Simulation summary

crystal; symmetry; system; functional; result
La₂RhGe; P2₁/m; -; r²SCAN; "energy above hull (E_hull) 80 meV atom⁻¹; energy of cohesion 5.14 eV per atom; DOS at the Fermi level 0.59 per eV per atom; unrenormalised electronic heat capacity coefficient 5.56 mJ/(mol K²); mass density 7.12 g/cc"
ZrNbFe₂Co₂; Imm2; -; PBEsol+DMFT; γ 31.188 mJ/(mol K²)
VW₃S₄Te₄; P3m1; -; PBEsol+DMFT; γ 20.50 mJ/(mol K²)
NiCuAg3; Cm; at 16 GPa; PBEsol+DMFT; γ 6.775 mJ/(mol K²)
La₁₂Co₆Cu; Im3̄; -; r²SCAN+DMFT at 600 K with a fixed double counting; "magnetic-ion contribution to the states at the poorer edge of the DMFT gap (0 if there is no gap or a wide band sets it) 0.00 %; electronic heat capacity coefficient by DMFT 53.8 mJ/(mol K²)"
Mg2IrZn; Cmcm; -; r²SCAN; "energy above hull (E_hull) 0.0 meV atom⁻¹; energy of cohesion 3.41 eV per atom; DOS at the Fermi level 0.32 per eV per atom; unrenormalised electronic heat capacity coefficient 3.04 mJ/(mol K²); mass density 7.69 g/cc; ΔH_f (incl. SOC) -0.395 eV per atom"
Ca₃MgAl; Pm3̄m; -; r²SCAN; "energy above hull (E_hull) 72 meV atom⁻¹; energy of cohesion 2.41 eV per atom; DOS at the Fermi level 0.64 per eV per atom; unrenormalised electronic heat capacity coefficient 7.55 mJ/(mol K²); mass density 1.82 g/cc"
ZrNbSi₂Bi₂; P4mm; -; PBEsol+DMFT; γ 4.320 mJ/(mol K²)